Computed values

* CsNa2TaS4 (I-42m): r2SCAN unit-cell volume (Z = 2) 474.1 Å³
* Ge6S5Se (C2/m): PET-MAD-S 1.6 (machine-learned potential) cell volume 490.5 Å³, number of atoms in the cell 24
* pyrophanite (MnTiO3): optB88-vdW volume of the unit cell (hexagonal axes, 30 atoms) 323.4 Å³
* hexagonal La(OH)3: r²SCAN+D4 cell volume V (14 atoms) 141.0 Å³, volume per atom 10.07 Å³
* Li2SrSbH (Cmcm): r2SCAN conventional cell volume 401.0 Å³, number of atoms in the cell 20
* TaSiC2 (P63mc): PBEsol volume of the unit cell (8 atoms) 97.38 Å³
* Mo4Te5S3 (Cm): rev-vdW-DF2 unit cell volume 555.8 Å³, number of formula units Z 2
* InAlAsBi (Pmm2): PBEsol unit cell volume 118.8 Å³, number of atoms in the cell 4
* AgC3O5N5 (P21/c): r2SCAN cell volume V (Z = 4) 715.1 Å³
* MoWPt4 (C2/m): r2SCAN unit cell volume 182.3 Å³, number of formula units Z 2, volume per atom 15.19 Å³
* LaRhAuGa2 (P4/nmm): HSE06 cell volume 200.2 Å³, number of atoms in the cell 10, volume per atom 20.02 Å³
* BaSrHf2N4 (P21/m): r2SCAN unit cell volume (16 atoms) 275.8 Å³, volume per atom 17.24 Å³
* Mg2RhAu4 (I4/mmm): r2SCAN unit cell volume (14 atoms) 252.3 Å³, volume per atom 18.02 Å³
* Pa2Ta4Al7 (R-3m): r2SCAN unit-cell volume (hexagonal axes, 39 atoms) 690.7 Å³
* SrAuAs (P63/mmc): r2SCAN volume of the unit cell 148.7 Å³, number of formula units Z 2
* Rb2SnBr4 (Cmmm): r²SCAN+rVV10 volume of the unit cell (Z = 2) 606.8 Å³
* TiNiRhGa (I-4m2): r2SCAN volume of the conventional unit cell (Z = 2) 106.2 Å³
* Ba3SrAsSe2I (Pm): r2SCAN cell volume V (8 atoms) 300.3 Å³
* AgCuNiSn (R3m): PET-OMat-S (machine-learned potential) unit cell volume (hexagonal axes, 24 atoms) 373.5 Å³
* NaPtVF6 (P42nm): PBE+U cell volume (Z = 2) 252.4 Å³, volume per atom 14.02 Å³
* Ti4GaPb (P-6m2): HSE06 unit cell volume 104.3 Å³, number of atoms in the cell 6, volume per atom 17.39 Å³
* Sc4OsCl4 (C2/c): MACE-MPA-0 (machine-learned potential) unit cell volume (Z = 4) 805.7 Å³, volume per atom 22.38 Å³
* K4NiO4 (C2/m): r2SCAN unit cell volume 315.2 Å³, number of formula units Z 2
* K3InI4 (I4/mmm): PBEsol volume of the conventional unit cell 672.8 Å³, number of atoms in the cell 16
* Zr2P2TeSe (Imm2): r2SCAN volume of the unit cell 246.8 Å³, number of atoms in the cell 12
* Pt2In2Sn (P63/mmc): r2SCAN cell volume (Z = 2) 212.7 Å³
* TaVRe2 (P2/m): PBE cell volume V 61.26 Å³, number of atoms in the cell 4
* ZrHfTi2O8 (C222): PBE cell volume V 312.9 Å³, number of formula units Z 2, volume per atom 13.04 Å³
* SbB5N6 (Amm2): GFN1-xTB (tight binding) volume of the unit cell 246.1 Å³, number of formula units Z 2
* monoclinic AlNbO4: optB86b-vdW unit-cell volume 285.4 Å³, number of atoms in the cell 24
* C6H12O6 (P21): r²SCAN+rVV10 conventional cell volume (48 atoms) 353.3 Å³, volume per atom 7.360 Å³
* CuBiS (P1): PBEsol cell volume 136.3 Å³, number of atoms in the cell 6, volume per atom 22.71 Å³